SevenNet-0 (machine-learned potential) predicts that monoclinic CoPt$_{2}$PdSi$_{4}$ [Pm, no. 6] has a unit cell volume of 115.0 Å³, a number of formula units Z of 1 and a volume per atom of 14.37 Å³.
MACE-MPA-0 (machine-learned potential) gives monoclinic ScInGaN$_{3}$ [Cm, no. 8] a unit cell volume (24 atoms) of 336.3 Å³ and a volume per atom of 14.01 Å³.
HSE06 gives Hf3TaBi2As2 [P3m1] a unit cell volume (8 atoms) of 174.2 Å³ and a volume per atom of 21.77 Å³.
r2SCAN predicts that hexagonal HfZrSnN [P$\bar{6}$m2, no. 187] has a unit cell volume of 135.8 Å³, a number of atoms in the cell of 8 and a volume per atom of 16.98 Å³.
r2SCAN gives rhombohedral MgZn$_{4}$S$_{2}$Se$_{3}$ [R3m, no. 160] a unit cell volume (hexagonal axes) of 661.4 Å³ and a number of atoms in the cell of 30.
r2SCAN+rVV10 predicts that hexagonal KBa$_{2}$Cu$_{3}$As$_{3}$ [P$\bar{6}$2m, no. 189] has a unit cell volume (9 atoms) of 219.0 Å³ and a volume per atom of 24.33 Å³.
OFR2 predicts that cubic YRhPdZn [F$\bar{4}$3m, no. 216] has a unit cell volume of 266.4 Å³, a number of atoms in the cell of 16 and a volume per atom of 16.65 Å³.
r2SCAN predicts that trigonal PdPtGe [P3m1, no. 156] has a unit cell volume of 96.93 Å³ and a number of atoms in the cell of 6.
r2SCAN predicts that tetragonal ZnGa$_{2}$SiP$_{4}$ [I$\bar{4}$2m, no. 121] has a unit cell volume of 313.2 Å³, a number of atoms in the cell of 16 and a volume per atom of 19.58 Å³.
r2SCAN+rVV10 gives triclinic C$_{17}$H$_{17}$BrClNO$_{3}$ [P$\bar{1}$, no. 2] a unit cell volume of 799.2 Å³, a number of formula units Z of 2 and a volume per atom of 9.990 Å³.
PBE+D3(BJ) predicts that monoclinic TiSn$_{2}$S$_{4}$Se$_{2}$ [Cm, no. 8] has a unit cell volume of 401.3 Å³, a number of atoms in the cell of 18 and a volume per atom of 22.29 Å³.
r2SCAN predicts that YPtGe2 [Immm] has a unit cell volume (32 atoms) of 617.9 Å³ and a volume per atom of 19.31 Å³.
r2SCAN gives ScRh4CuGa2 [P4/mmm] a unit cell volume (Z = 1) of 111.0 Å³.
r2SCAN+rVV10 predicts that rhombohedral Ga$_{2}$BiAs [R3m, no. 160] has a unit cell volume (hexagonal axes) of 322.4 Å³, a number of atoms in the cell of 12 and a volume per atom of 26.87 Å³.
r2SCAN+rVV10 predicts that TiTeSe [C2/m] has a unit cell volume of 298.0 Å³ and a number of formula units Z of 4.
PBE predicts that monoclinic HfTi$_{3}$O$_{8}$ [Pm, no. 6] has a unit cell volume of 214.0 Å³ and a number of formula units Z of 1.
r2SCANh predicts that rocksalt TmAs [Fm$\bar{3}$m, no. 225] has a unit cell volume (8 atoms) of 186.7 Å³.
PBEsol gives hexagonal Y$_{3}$Ni$_{2}$CuAl$_{3}$ [P$\bar{6}$2m, no. 189] a unit cell volume (Z = 1) of 160.9 Å³.
r2SCAN gives monoclinic RbBr$_{2}$ [C2/m, no. 12] a unit cell volume of 487.2 Å³, a number of formula units Z of 4 and a volume per atom of 40.60 Å³.
PBEsol gives orthorhombic Bi$_{4}$O$_{4}$TeS [Cmmm, no. 65] (remark: doubtful: it relaxed to a cell whose proportions differ from the given one's by over 8%) a unit cell volume of 374.5 Å³ and a number of atoms in the cell of 20.
PBEsol predicts that orthorhombic Cu$_{2}$O$_{3}$ [Fdd2, no. 43] has a unit cell volume (Z = 8) of 389.1 Å³ and a volume per atom of 9.728 Å³.
r2SCAN gives hexagonal Ru$_{7}$B$_{3}$ [P6$_{3}$mc, no. 186] a unit cell volume (Z = 2) of 226.8 Å³.
revPBE predicts that berthierite (FeSb$_{2}$S$_{4}$) [Pnma, no. 62] (remark: it relaxed far from the starting structure) has a unit cell volume of 691.9 Å³ and a number of atoms in the cell of 28.
vdW-DF-cx gives tetragonal LaHfRh$_{2}$ [P4/mmm, no. 123] a unit cell volume (4 atoms) of 77.65 Å³.